HgSiF6 (R-3) was studied in DFT (r2SCAN), where its magnetization M equals 0.00 μB per atom. Within r²SCAN+U+rVV10, NaMnBr4 (C2/c) is found to have a hull distance of 60 meV atom⁻¹ and a mass per unit volume of 3.96 g/cm^3. Au1 Cu1 Ga1 Mg3 Y3 (P6̄, No. 174) was studied in DFT (r2SCAN) (remark: metallic, and in good metals electrons carry most of the heat), where its K/μ equals 2.06, its longitudinal wave velocity equals 4.49 km/s, its transverse speed of sound equals 2.44 km/s, its mean acoustic wave velocity equals 2.72 km/s, its ΘD equals 288 K and its minimum lattice thermal conductivity equals 0.66 W/mK. Within r²SCAN+rVV10 with HSE06 band edges, an As-on-Te substitution (As_Te) in Ba1 Pd1 Te1 (I4₁md, No. 109) (in the growth that favours it most) (remark: further charges may be stable) is found to have a defect formation energy at the valence band maximum (q = -1) of 1.10 eV. Ru3Al2Ge (Cmmm) was studied in DFT (r2SCAN), where its interband contribution to ε2 at 0.5 eV equals 37, its interband contribution to ε2 at 0.75 eV equals 10, its interband contribution to ε2 at 1 eV equals 4.4, its interband contribution to ε2 at 1.25 eV equals 2.9, its interband contribution to ε2 at 1.5 eV equals 2.3 and its interband contribution to ε2 at 2 eV equals 4.4. Within DFT (r2SCAN), AgGa5S8 (P-42m) (at 300 K) is found to have a heat-carrier mean free path (median) of 31 nm, a median phonon group velocity (heat-carrying modes) of 2.0 km/s and a median phonon lifetime (heat-carrying modes) of 13 ps. Cu2 Pd5 V1 (P4/mmm, No. 123) (double counting: fixed, bands: pbesol, kelvin: 600) was studied in PBEsol+DMFT at 600 K with a fixed double counting, where its proportion of states on the magnetic ions at the poorer edge of the DMFT band gap, defined as 0 if the gap is absent or set by a broad band equals 0.00 %. CePdGeH (P4/nmm) was studied in DFT (r2SCAN), where its first-neighbor distance r(Ce–H) equals 2.43 Å and its first-neighbor distance r(Pd–Ge) equals 2.54 Å. Rh1 Sr2 Zn3 (Pmm2, No. 25) was studied in DFT (r2SCAN), where its elastic stiffness C44 equals 21.0 GPa, its elastic stiffness C55 equals 22.1 GPa and its elastic stiffness C66 equals 23.2 GPa. Within DFT (r2SCAN), a Ge–Be defect pair (Ge_C–Be_C) in diamond (C) is found to have a trap level Et − Ev (−/0) of 3.07 eV and a trap level Et − Ev (2−/−) of 3.78 eV. Within r²SCAN shifted to the HSE06 gap, Bi1 Ca1 O6 Sr1 Y1 (P4̄n2, No. 118) is found to have an absorption threshold for vertical transitions at α = 1 μm⁻¹ of 4.15 eV, a calculated energy difference ΔE (absorption onset minus band gap) of 0.33 eV, an absorption threshold for vertical transitions at α = 10 μm⁻¹ of 4.49 eV, a direct optical absorption coefficient α at λ = 589 nm of 0.00 per μm and an ideal solar conversion efficiency of a 0.5 micron thick PV cell without phonon-assisted absorption of 0.0 %. Cu5 S4 Te1 (Pm, No. 6) was studied in DFT (r2SCAN), where its mass per unit volume equals 5.19 g/cm^3, its E_hull (compound itself excluded from the hull) equals 12 meV atom⁻¹, its E_coh equals 3.60 eV atom⁻¹ and its DOS at the Fermi level equals 0.66 per eV per atom.